compound, symmetry, case, functional, remark, result
triclinic C36H16N4O2, P-1, -, r²SCAN+rVV10 shifted to the HSE06 gap, -, n at 589 nm along the indicatrix axis 42° from the crystallographic c axis 0.05; index of refraction at 41° to the a-axis for a wavelength of 589 nm 1.55; refractive index for 589 nm light polarised at an angle of 26° to the b-axis 2.47
tetragonal Ta-W-Mo compound TaW2Mo5, I4/mmm, -, r²SCAN, -, mean Bader basin volume V_Bader of Ta 14.4 Å3; mean Bader basin volume V_Bader of W 17.1 Å3; mean Bader basin volume V_Bader of Mo 15.8 Å3
Mn3Al, I4/mmm, -, r²SCAN, -, unscreened free-electron (Drude) plasma energy 3.34 eV; minimum Drude plasma frequency over polarization directions 3.08 eV; absorptance averaged over the solar spectrum in the opaque limit 45 %; VLT (10 nm film) 24 %; mean imaginary dielectric constant ε₂ due to interband transitions at wavelengths of 800 to 2500 nm 34
rhombohedral B2 O6 Sn1 Zn1, R-3, at a temperature of 300 K, r²SCAN, -, lattice thermal conductivity κL 10 W/m-K; κL (isotopically pure) 11 W/m-K; phonon thermal conductivity κph in grains of size 100 nm 6.6 W/m-K; lattice component of thermal diffusivity 3.8 mm²/s; constant-volume heat capacity 2.69 MJ/(m³ K); heat-capacity-weighted anharmonic linewidth-to-frequency ratio in percent 1.2
Li5CoF8, Cmmm, -, r²SCAN+U, -, average volume per atom 9.4 Å³/atom
trigonal cesium potassium protactinium fluoride (CsKPaF6), P-31c, -, r²SCAN, -, enthalpy of formation -3.65 eV/atom
rhombohedral Y-Pd-Cu compound Y2Pd2Cu15, R-3m, -, r²SCAN, -, unscreened free-electron (Drude) plasma energy 4.44 eV; minimum Drude plasma frequency over polarization directions 4.23 eV; lowest bulk plasmon energy 7.74 eV; localised surface plasmon Q factor (−ε1/ε2) for 633 nm light 0.41; absorptance averaged over the solar spectrum in the opaque limit 29 %; VLT (10 nm film) 26 %
ScHf2Pd3, P4/mmm, -, r²SCAN, "metallic, and in good metals electrons carry most of the heat", Pugh ratio (K/G) 3.85; vl 3.88 km/s; transverse elastic wave velocity vt 1.70 km/s; mean sound velocity vm 1.92 km/s; T_Debye 218 K; minimal lattice thermal conductivity (k_min) 0.59 W/m-K
TlHgScBr6, P312, -, r²SCAN+rVV10, -, energy above the convex hull 50 meV/atom; cohesive energy 3.02 eV/atom; ρ 5.14 g/cm³; formation enthalpy with spin-orbit coupling -1.196 eV/atom
tetragonal barium titanium oxide (Ba4Ti3O10), I4/mmm, electrons in the conduction band, r²SCAN + spin-orbit coupling, -, maximum PF/τ at 300 K 8.0 ×10¹⁰ W/(m K² s); maximum PF/τ at 600 K 17 ×10¹⁰ W/(m K² s); maximum PF/τ at 900 K 27 ×10¹⁰ W/(m K² s)
tetragonal Cl40 Ge1 Tl24 Zn7 (110) surface, I-4m2, -, r²SCAN, -, surface energy γ 0.13 J m⁻²
orthorhombic Ga1 Sb3 Se6, Cmc2_1, -, r²SCAN+rVV10 shifted to the HSE06 gap, -, theoretical absorption onset energy minus bandgap 0.17 eV; direct absorption onset at α = 10 μm⁻¹ 2.09 eV; absorption coefficient at 589 nm from direct transitions 11 per μm; ideal solar cell efficiency for a 0.5 μm thick absorber with direct absorption only 27.4 %